1. PdRuTe4 (P21/c): r²SCAN Ru–Te nearest-neighbor distance 2.64 Å, Pd–Te nearest-neighbor distance 2.75 Å
2. HgGeBr2 (R3m, #160): r²SCAN+rVV10 Ge–Br nearest-neighbor distance 2.80 Å, Hg–Br nearest-neighbor distance 3.73 Å
3. Ca5Zn (P4/mmm, #123): r²SCAN Ca–Zn nearest-neighbor distance 3.20 Å, NN Ca–Ca separation 3.48 Å
4. CsMg2P3O10 (Pbcn, #60): r²SCAN P–O nearest-neighbor distance 1.49 Å, Mg–O nearest-neighbor distance 1.95 Å, Cs–O nearest-neighbor distance 3.28 Å
5. ordered In1.5Ga0.5Br3 (Cmc21, #36): r²SCAN+rVV10 Ga–Br nearest-neighbor distance 2.32 Å, In–Br nearest-neighbor distance 2.95 Å
6. ScRh3Ge2 (P63/mmc, #194): r²SCAN Rh–Ge nearest-neighbor distance 2.47 Å, Sc–Rh nearest-neighbor distance 2.86 Å
7. IrSbXeF12 (Cc, #9): r²SCAN+rVV10 Ir–F nearest-neighbor distance 1.84 Å, Sb–F nearest-neighbor distance 1.87 Å, Xe–F nearest-neighbor distance 1.92 Å
8. AgBiO(SeO4) (C2/c, #15): r²SCAN Se–O nearest-neighbor distance 1.65 Å, Ag–O nearest-neighbor distance 2.13 Å, Bi–O nearest-neighbor distance 2.22 Å